Cd4Zn2Se3STe2 (C2) was studied in HSE06, where its unit cell volume equals 677.2 Å³ and its number of atoms in the cell equals 24. CsCl-type YZn was studied in PBE, where its unit cell volume equals 46.13 Å³, its number of formula units Z equals 1 and its volume per atom equals 23.06 Å³. Within r²SCAN, TiZnAl (Cmmm, No. 65) is found to have a unit cell volume (Z = 4) of 183.2 Å³. Within r²SCAN, PtGeAs (P2_13, No. 198) is found to have a unit cell volume of 220.4 Å³ and a number of formula units Z of 4. Sr2MgHgAs4 (I-4m2, No. 119) was studied in PBEsol, where its unit cell volume equals 382.3 Å³ and its number of formula units Z equals 2. post-perovskite MgGeO3 (Cmcm, No. 63) was studied in MS0, where its unit cell volume equals 181.5 Å³ and its number of formula units Z equals 4. Within MACE-MPA-0 (machine-learned potential), Pb2TiSnO6 (Amm2) is found to have a unit cell volume (Z = 2) of 274.9 Å³. Within HSE06+D3, C6H3Br3 (C2/c, No. 15) is found to have a unit cell volume of 818.0 Å³ and a number of atoms in the cell of 48.